DFT results

## InGaTe2 in P63mc
HSE06+D3 results
magnetic moment: 0.00 μB per formula unit

## monoclinic HgZn<sub>2</sub>Te<sub>3</sub> in #9
r2SCAN results
magnetic moment: 0.00 μB per formula unit

## triclinic MnVCl<sub>6</sub> in #1
r2SCAN+U+rVV10 results
magnetic moment: 6.0 μB per formula unit

## KTaWO6 in Ima2
r2SCAN+rVV10 results
magnetic moment: 0.00 μB per formula unit

## B2Co2Nd in #139
PBEsol+U results
remark: other calculations of this phase find no net moment
magnetic moment: 3.06 μB per formula unit

## trigonal Ba<sub>7</sub>GeTa<sub>16</sub>O<sub>48</sub> in #157
PBEsol results
magnetic moment: 0.00 μB per formula unit

## monoclinic VCu<sub>5</sub> in #10
r2SCAN results
remark: another spin order may be lower
magnetic moment: 2.69 μB per formula unit

## monoclinic Ba<sub>5</sub>Ag<sub>2</sub>As<sub>2</sub>S in #12
r2SCAN+rVV10 results
magnetic moment: 0.00 μB per formula unit

## orthorhombic LiFeCl<sub>3</sub> in #38
r2SCAN+rVV10 results
magnetic moment: 2.0 μB per formula unit

## monoclinic Mo<sub>5</sub>C<sub>2</sub> in #15
r2SCAN results
magnetic moment: 0.00 μB per formula unit

## triclinic Fe<sub>4</sub>P<sub>2</sub>O<sub>11</sub> in #2
TM results
remark: not the ground state
magnetic moment: 18.00 μB per formula unit

## rhombohedral CoPtI<sub>6</sub> in #148
r2SCAN+U+rVV10 results
magnetic moment: 0.00 μB per formula unit